DFT results

Zr₂TaMn in No. 99; DFT-r2SCAN; DOS(EF) (with SOC) 1.03 per eV per atom; cohesive energy including spin-orbit coupling 5.40 eV per atom